[r2SCANh] Mg₂SnP₂Te (space group #119): calculated least direct gap = 1.60 eV, density = 3.61 g/cm³, energy above competing phases = 45 meV/atom
[HSE] MgSc₂SiO₆ (space group #14): calculated least direct gap = 6.63 eV
[r²SCAN] AcTaO4 (space group I41/a): calculated least direct gap = 5.64 eV
[HSE] Mg2Al2Se5 (space group Cc): calculated least direct gap = 3.26 eV
[HSE] CuN₃ (copper(I) azide) (space group #63): calculated least direct gap = 3.62 eV; vs experimental value: CuN3 (I41/a): band gap 4.17 eV
[HSE] Tl₂Lu₃AsSe₄ (space group #166): calculated least direct gap = 2.30 eV
[HSE06+D3] SbPoI (space group R3m): calculated least direct gap = 0.45 eV, density = 7.23 g/cm³
[HSE] CsGa₂F₇ (space group #123): calculated least direct gap = 7.65 eV